{"compound": "Zn2SSe", "space_group": "Pmc21", "system": "Al substituting for Zn (site 3 of 4), 1 in 16", "method": "LDA", "calculated widest gap near the Fermi level [eV]": 1.249, "calculated gap between filled and empty levels [eV]": 0.000}
{"compound": "CdCN2", "space_group": "R-3m", "system": "interstitial N", "method": "r²SCAN with HSE06 band edges", "transition level above valence band (-2/-3) [eV]": 2.51, "transition level below conduction band (-2/-3) [eV]": 1.12}
{"compound": "Ta3Cr5N4", "space_group": "P4mm", "method": "r2SCAN", "remark": "doubtful", "density of states within about 0.4 eV of the Fermi level [states/eV per atom]": 0.310, "spin polarisation near the Fermi level [%]": -9.50, "largest spin moment on one atom [μB]": 2.495}
{"compound": "Na6MgS4", "space_group": "P63mc", "system": "Na vacancy defect, site 6c at 0.47 0.53 0.33, in the growth that favours it most", "method": "r²SCAN with HSE06 band edges", "remark": "further charges may be stable", "formation energy with Fermi level in mid gap [eV]": 0.28}